Computed values

hexagonal CaSb (P63/mmc) was studied in MACE-MPA-0 (machine-learned potential), where its unit cell volume equals 132.6 Å³ and its number of atoms in the cell equals 4.
orthorhombic ThFeAl4 (Cmcm) was studied in r2SCAN, where its unit cell volume equals 439.0 Å³ and its number of formula units Z equals 4.
Within r2SCAN+D3(BJ), triclinic ZnInGaTe3S (P1) is found to have a unit cell volume (Z = 1) of 204.7 Å³.
Within r2SCAN, InGa3P2Sb2 (P-4m2) is found to have a volume of the unit cell (8 atoms) of 205.8 Å³ and a volume per atom of 25.73 Å³.
tetragonal Sc2MgHf (P4/mmm) was studied in r2SCAN, where its unit-cell volume (4 atoms) equals 93.68 Å³.
Within r2SCAN+U, monoclinic LiCuMgCrO4 (P2/m) is found to have a cell volume V of 71.44 Å³ and a number of formula units Z of 1.
Within MACE-MPA-0 (machine-learned potential), monoclinic PdAg (Pm) is found to have a volume of the unit cell (Z = 3) of 99.51 Å³.
Within optB88-vdW, rhombohedral Hf2MoCr3 (R-3m) is found to have a unit cell volume (hexagonal axes) of 279.5 Å³ and a number of formula units Z of 3.
Within PET-OMAD-S (machine-learned potential), hexagonal delafossite CuScO2 is found to have a unit-cell volume of 100.4 Å³, a number of atoms in the cell of 8 and a volume per atom of 12.55 Å³.
tetragonal HfP2 (P4/nmm) was studied in PBEsol, where its conventional cell volume (Z = 2) equals 95.58 Å³.
Within r2SCANh, KTi2(BO3)3 (P63/m) is found to have a cell volume V of 360.6 Å³ and a number of formula units Z of 2.
Within r2SCAN, Ni2TiTe2 (Pmma) is found to have a unit-cell volume (Z = 2) of 205.2 Å³.
hexagonal MoSSe (P-6m2) was studied in PBE+D3(BJ), where its unit-cell volume (Z = 2) equals 110.5 Å³.
Within MS1, SrMg4Ge3 (P4/mmm) is found to have a cell volume V (Z = 1) of 182.1 Å³ and a volume per atom of 22.76 Å³.
Within PBEsol, Ti9Ge5Si2 (I-42m) is found to have a conventional cell volume of 486.7 Å³ and a number of atoms in the cell of 32.
Within r2SCAN+rVV10, monoclinic CsRb3Cd4Cl12 (Pm) is found to have a unit cell volume of 543.6 Å³, a number of formula units Z of 1 and a volume per atom of 27.18 Å³.